Calculated properties

r2SCAN+rVV10 run on Nb2PdS6 (C2/m) finished: theoretical band gap = 0.00 eV
r²SCAN run on Mg3N2 (R-3c), evaluated at temperature T = 300 K finished: median free path (heat carriers) = 40 nm, median speed (heat carriers) = 5.0 km/s, median lifetime (heat carriers) = 6.7 ps
r²SCAN run on Ti6Nb5Pd (Immm) (remark: The state that began with all its spins parallel has lost its moments, and lies 1.5 meV per spin above this order in r2SCAN, which is far less than parallel spins do in the model. So its spins don't follow the model, and none of these values can be relied on) finished: Curie Weiss temperature = -28 K, magnon bandwidth = 117 meV, fastest magnon speed = 24 km/s
HSE06 run on Ba3SrCl8 (I4/mmm) finished: theoretical band gap = 6.61 eV
PET-OMat-S (machine-learned potential) run on PdAuCu2Sn2 (Imma) finished: volume = 18.0 Å³ per atom
r²SCAN run on ZrP2O7 (Pa-3), (100) surface plane, terminated by O over P finished: filled surface states above valence top = 1.36 eV, tensile surface stress averaged over directions = 2.7 N/m
PBEsol run on Mg3MoO6 (R3), neutral Mg-on-Mo antisite defect (Mg_Mo), 70-atom supercell finished: mean outward shift of the defect site's first shell of neighbours = 0.114 Å, largest shift of a host atom = 0.170 Å
r2SCAN+rVV10 run on C2H4CdIN5 (P2_1/c) finished: energy above hull = 71 meV/atom, cohesive energy = 4.18 eV/atom, density = 3.21 g/cm³, formation energy with spin-orbit coupling = -0.211 eV/atom
r2SCAN+U+rVV10 run on NiTeF2 (R-3m) (remark: has imaginary modes; without LO-TO splitting) finished: highest zone-center phonon = 409 cm⁻¹
r²SCAN run on Li3MnH7 (Cm) finished: magnetic moment = 0.00 μB per atom
HSE06 run on Ca2Ge7O16 (P-4b2), O self-interstitial (O_i) finished: transition level above valence band (+2/+1) = 1.00 eV, transition level below conduction band (+2/+1) = 4.10 eV, transition level above valence band (+1/0) = 1.73 eV, transition level below conduction band (+1/0) = 3.37 eV, transition level above valence band (0/-2) = 3.05 eV, transition level below conduction band (0/-2) = 2.06 eV
r²SCAN run on RuPtAl2 (Fm-3m) finished: theoretical band gap with spin-orbit coupling = 0.00 eV